At the HSE06 level, a substitutionally disordered alloy of CuSc0.633Al0.367O2 (space group P63/mmc, #194) shows a gaps to the conduction edge at other points (Γ) of 3.66 eV.

At the HSE06 level, a substitutionally disordered alloy of Al3InC3 (space group R-3m, #166) shows a gaps to the conduction edge at other points (zone-boundary point k = (0.5, 0, 0.5)) of 1.96 eV.